Crystal; Space group; Functional; Result
trigonal YbRe2O8; No. 164; r2SCAN+rVV10; hole effective mass mh* in the (001) plane 22 m₀
rhombohedral BiCuS2; No. 166; r2SCAN+rVV10; "hole effective mass mh* in the (001) plane 1.6 m₀; hole effective mass along c 0.48 m₀"
monoclinic Tl2(SH)Cl; No. 11; r2SCAN+rVV10; "mh* along b 0.32 m₀; mh* at 8° from [101] 0.53 m₀; mh* at 9° from [10−1] 1.7 m₀"
rhombohedral Pa2PoO7; No. 166; r²SCAN; "hole effective mass mh* in the (001) plane 2.7 m₀; hole effective mass along c 1.3 m₀"
C12H34Cl2N4O2P2Pt; P-1; r2SCAN+rVV10; "hole effective mass at 11° from the a axis 13 m₀; hole effective mass at 15° from the b axis 44 m₀"
inverse spinel NiAl2O4; No. 74; r2SCAN+U; "hole effective mass along a 0.86 m₀; mh* along b 5.9 m₀"
triclinic C8H8ClCuN2; No. 2; r2SCAN+rVV10; "effective hole mass mh parallel to [011] 1.3 m₀; hole effective mass mh* at 6° from the (100) normal 43 m₀"
monoclinic C19H18N2O; No. 9; r2SCAN+rVV10; "mh* along b 6.9 m₀; hole effective mass along c 8.4 m₀"
monoclinic Ba2CaTc2N6; No. 12; r²SCAN; "mh* along b 1.0 m₀; hole effective mass at 7° from the a axis 8.0 m₀; hole effective mass at 7° from the c* axis 25 m₀"
orthorhombic Na2Cd(PO4)F; No. 62; r²SCAN; "mh* along b 0.90 m₀; hole effective mass along a 4.6 m₀; hole effective mass along c 46 m₀"
tetragonal Ba2AtBrF2; No. 99; r2SCAN+rVV10; hole effective mass mh* in the (001) plane 1.1 m₀
Tl2Ag2CdF6; C2/m; r²SCAN; "hole effective mass at 6° from the a axis 0.84 m₀; mh* along b 5.9 m₀; hole effective mass at 6° from the c* axis 7.1 m₀"
Mg4VN4; P-1; r²SCAN; "mh* at 21° from [1−10] 2.3 m₀; mh* at 21° from [110] 3.4 m₀; mh* (8° from c) 7.8 m₀"
monoclinic LuAsP4; No. 11; r²SCAN; "hole effective mass at 17° from the a axis 0.67 m₀; mh* along b 0.79 m₀; hole effective mass at 17° from the c* axis 1.1 m₀"
orthorhombic ScTaO4; No. 30; r²SCAN; "hole effective mass along c 2.4 m₀; mh* along b 8.2 m₀; hole effective mass along a 13 m₀"
monoclinic CsKCoCl4; No. 11; r2SCAN+U+rVV10; "mh* along b 6.6 m₀; hole effective mass at 5° from the a axis 16 m₀; hole effective mass at 5° from the c* axis 38 m₀"
monoclinic CaSb2O4; No. 12; r2SCAN+rVV10; "mh* along b 0.72 m₀; hole effective mass at 8° from the c* axis 2.0 m₀; hole effective mass at 8° from the a axis 4.1 m₀"
monoclinic Sr2Sb2S5; No. 14; r2SCAN+rVV10; "hole effective mass along c 0.37 m₀; mh* along b 1.2 m₀"
C10H20Cl2N4Pd; P21/c; r2SCAN+rVV10; "hole effective mass at 8° from the c* axis 3.1 m₀; mh* along b 5.1 m₀; hole effective mass at 8° from the a axis 20 m₀"
Y3MnS6; Cmc21; r²SCAN; "mh* along b 4.3 m₀; hole effective mass along c 12 m₀; hole effective mass along a 41 m₀"
CuAlTeSe; Cc; r²SCAN; "hole effective mass mh* at 16° from the (100) normal 0.31 m₀; mh* along b 0.87 m₀; mh* (16° from c) 1.6 m₀"
monoclinic PbMn2Br6; No. 12; r2SCAN+U+rVV10; "mh* (2° from c) 0.66 m₀; mh* along b 2.6 m₀; hole effective mass mh* at 2° from the (100) normal 9.6 m₀"
monoclinic PtGeSe3; No. 12; r2SCAN+rVV10; "mh* at 23° from [101] 0.56 m₀; mh* at 3° from [10−1] 1.0 m₀; mh* along b 1.2 m₀"
monoclinic BaAl4Se7; No. 7; r2SCAN+rVV10; "hole effective mass at 10° from the a axis 1.6 m₀; mh* along b 1.9 m₀; hole effective mass at 10° from the c* axis 6.3 m₀"
tetragonal AgBeCl4; No. 82; r2SCAN+rVV10; "hole effective mass mh* in the (001) plane 6.3 m₀; hole effective mass along c 9.1 m₀"
InPO3; P-421c; r2SCAN+rVV10; "hole effective mass mh* in the (001) plane 0.89 m₀; hole effective mass along c 5.2 m₀"
orthorhombic RbSb2(C2O4)F5; No. 19; r²SCAN; "mh* along b 1.3 m₀; hole effective mass along a 2.4 m₀"
trigonal PmRhTeO6; No. 163; r²SCAN; "hole effective mass mh* in the (001) plane 5.6 m₀; hole effective mass along c 19 m₀"
triclinic C19H14O2; No. 2; r2SCAN+rVV10; "mh* at 6° from [110] 6.6 m₀; mh* at 8° from [1−10] 15 m₀; hole effective mass at 10° from the c* axis 18 m₀"
monoclinic Pb2CuO2BrCl; No. 8; r2SCAN+rVV10; "hole effective mass at 12° from the a axis 0.83 m₀; hole effective mass at 12° from the c* axis 1.7 m₀; mh* along b 3.6 m₀"
Ba5Sn2P6; Pbam; r2SCAN+rVV10; "hole effective mass along c 0.26 m₀; mh* along b 4.0 m₀; hole effective mass along a 4.6 m₀"
rhombohedral ScH2Cl; No. 166; r2SCAN+rVV10; "hole effective mass mh* in the (001) plane 0.050 m₀; hole effective mass along c 26 m₀"